According to optB88-vdW, a sheet of Sb2Te3 in R-3m (2 layers) has a cleaving energy of 0.40 J/m^2.
According to rev-vdW-DF2, an isolated sheet of carbon in Fmmm (4 layers thick) has a cleaving energy of 0.40 J/m^2.
According to PET-OMat-S+D3(BJ) (machine-learned potential), an isolated sheet of SnPtS₄ in P2/m (3 layers thick) has a cleaving energy of 0.45 J/m^2.
According to PBE+D3(BJ), an isolated sheet of yttrium(III) selenide in R3̄m (2 layers thick) has a cleaving energy of 0.34 J/m^2.
At the PET-OMat-S+D3(BJ) (machine-learned potential) level, an isolated sheet of InGaSe₂ in P3̄m1 (2 layers thick) shows a cleaving energy of 0.28 J/m^2.
At the PBE+D3(BJ) level, an isolated sheet of portlandite CaH₂O₂ (2 layers thick) shows a cleaving energy of 0.51 J/m^2.
At the PBE+D3(BJ) level, an isolated sheet of indium monosulfide in C2/m (2 layers thick) shows a cleaving energy of 0.56 J/m^2.
At the PBE+D3(BJ) level, an isolated sheet of Ga₂TeSe in P3m1 (2 layers thick) shows a cleaving energy of 0.34 J/m^2.